First-principles data

interface between NiAl(110) and C(111) (diamond type)
functional: r2SCAN+rVV10
remark: this method failed its lab check
work of separation: 1.17 J/m²
work of adhesion (at most twice the metal's surface energy): 1.17 J/m²
contact angle: 115 degrees

ZnMnSiO4 (space group Cmcm), (001) facet, terminated by a half-occupied layer of Mn, with O beneath, from the bulk band edges
functional: HSE
surface ionization energy: 6.19 eV

Ga3O3(PO4) (space group R3m)
functional: r²SCAN
elastic constant (C11): 251 GPa
elastic constant (C12): 114 GPa
elastic constant (C13): 136 GPa
elastic constant (C33): 305 GPa
elastic constant (C44): 66.4 GPa
elastic constant (C14): -10.4 GPa

K2Cu2USe4 (space group C2/m)
functional: r2SCAN+rVV10
field gradient Vzz (K): -0.85 ×10²¹ V/m²
field gradient's asymmetry (K): 0.19
quadrupole coupling size (K): 1.24 MHz
highest NQR line (K): 0.623 MHz
field gradient Vzz (Cu): 1.27 ×10²¹ V/m²
field gradient's asymmetry (Cu): 0.88